Computed values

AsCuGa2SSe in C222_1 was studied in LDA+U, where its cell volume V equals 484.8 Å³ and its number of formula units Z equals 4.